Formula	Symmetry	System	Functional	Result
CaMgZn	No. 62	-	DFT (r2SCAN)	compression modulus 38 GPa
BeWO4	No. 216	temperature: 300	Boltzmann equation in the hybrid HSE06	mean relative phonon linewidth at 300 K (BTE, HSE06) 25.75 %